Calculated properties

Calculations on SrLaZnRuO6 (Pc) with r2SCAN and HSE06 yield a vibrational frequency with the highest IR intensity of 546 cm⁻¹, an integrated intensity of the strongest infrared absorption band of 1386 km/mol, a total IR intensity of 10894 km/mol and a largest ω$_{LO}$ among the polar modes of 714 cm⁻¹.
Calculations on PdAu$_8$Al$_2$ (C2/m) with r²SCAN yield a volume-normalised absorption cross-section of a small spherical particle in water over 400–700 nm of 24 μm²/μm³ and a volume-normalised absorption cross-section of a small spherical particle in water over 700–1350 nm of 2.9 μm²/μm³.
Calculations on a CaBi$_4$O$_9$(010) slab (P2/c) with r²SCAN yield a surface energy γ of 0.59 J/m².
With r2SCAN+rVV10, we obtain for the (120) surface of Li2Ag8Pb5Mg5S20 (I-4) a surface ionization potential (IP) of 5.46 eV.
Calculations on BiMgTeO$_6$ (P-31c) with r²SCAN yield an elastic shear modulus of 77.9 GPa, a Young's modulus E of 197 GPa, a Poisson's ratio ν of 0.26, a calculated density of 6.83 g/cm3, a bulk modulus (K) of 138 GPa and a universal elastic anisotropy index of 0.32.
Calculations on CaNbF6 (C2/m) with r²SCAN yield a net spin moment of 0.12 Bohr magnetons per atom.
Calculations on PbPrO$_2$Cl (P2$_1$/m) with r²SCAN yield a minimum lead–oxygen bond distance d$_{min}$ of 2.33 Å, a minimum praseodymium–oxygen bond distance d$_{min}$ of 2.33 Å and a minimum praseodymium–chlorine bond distance d$_{min}$ of 2.95 Å.
Calculations on Hf$_4$InAl (P-6m2) with r²SCAN yield a ρ$_{ab}$ (phonon-limited, 300 K) of 85.00 μΩ·cm, a phonon-induced electrical resistivity in the c direction at room temperature of 37.56 μΩ·cm, an electron-phonon coupling constant λ of 0.662 and a mean free path of electrons at room temperature of 2.377 nm.
Calculations on Cs$_3$AuSi$_4$ (Pmmn) with r²SCAN yield a single-axis rms displacement u$_{rms}$ (Cs, 298 K) of 0.188 Å, a single-axis rms displacement u$_{rms}$ (Au, 298 K) of 0.131 Å and a single-axis rms displacement u$_{rms}$ (Si, 298 K) of 0.143 Å.
Calculations on BaCrSe2F (P21/m) with r²SCAN (remark: without LO-TO splitting) yield a highest Γ-point phonon frequency of 427 cm⁻¹.
Calculations on LiSbO2 (C2/c) with r²SCAN yield a min. optical phonon freq. at Γ (imag. as negative) of 112.8 cm⁻¹, an average ε$_∞$ of 3.644 and a long-wavelength index of refraction (isotropic average) of 1.909.
Calculations on Ag2GaBS4 (I-4) with evGW0 from r2SCAN yield an evGW0 direct band gap of 3.19 eV.
With RPBE, we obtain for a ZnGa$_4$As$_4$S(11-20) slab (R3m) (remark: relaxed again to a volume 9% larger than its try's) a RPBE ΔE$_{ads}$(*C) of 4.18 eV.
With r²SCAN, we obtain for Sr8InGa2 (Imm2) a per-atom electron population of the occupied Ga(4p) states of 3.6 and a centroid of the occupied Ga 4p PDOS (E$_F$ = 0) of -0.88 eV.
With r²SCAN, we obtain for NbAs (I41md) (-2% biaxial strain in the (110) plane) a min. optical phonon freq. at Γ (imag. as negative) of 150.8 cm⁻¹.
Calculations on Ga$_2$PAs (R-3m) with optB86b-vdW (remark: doubtful: it includes the strain energy of another functional's geometry) yield a ΔE$_f$ of -0.21 eV/atom.